r2SCAN+U run on Ra2BaCoO4(O2) in C2/c finished: volume of the conventional unit cell (40 atoms) = 728.8 Å³
PBEsol run on tungsten monosulfide (WS) in P-6m2 finished: volume of the unit cell = 28.21 Å³, number of formula units Z = 1
MACE-MPA-0 (machine-learned potential) run on Co1 Te1 Y3 in P2_1/m finished: unit cell volume = 260.6 Å³, number of formula units Z = 2
r²SCAN run on trigonal iridium ditelluride finished: conventional cell volume = 75.21 Å³, number of formula units Z = 1
r²SCAN run on cubic Laves phase LaAl2 in Fd-3m finished: cell volume V = 538.0 Å³, number of atoms in the cell = 24, volume per atom = 22.42 Å³
r²SCAN run on rhombohedral barium bismuthate finished: unit-cell volume (hexagonal axes) = 498.8 Å³, number of formula units Z = 6
HSE06 run on Ag5 Au1 Hf6 in Cmm2 finished: volume of the conventional unit cell = 469.3 Å³, number of atoms in the cell = 24, volume per atom = 19.56 Å³
PBE run on silica (SiO2) in I4_1/amd finished: conventional cell volume = 106.9 Å³, number of atoms in the cell = 12
r²SCAN run on Ni3 Se2 Te4 in C2/m finished: unit cell volume (18 atoms) = 379.8 Å³, volume per atom = 21.10 Å³
r²SCAN run on RbReF6 in R-3m finished: unit cell volume (hexagonal axes) = 391.7 Å³, number of formula units Z = 3
r2SCAN+rVV10 run on Ac1 Cs1 O6 Ti2 in Pm-3m finished: cell volume V = 511.2 Å³, number of atoms in the cell = 40
r²SCAN run on Ca2 O6 Ta1 Y1 in P2_1/c finished: cell volume (20 atoms) = 261.4 Å³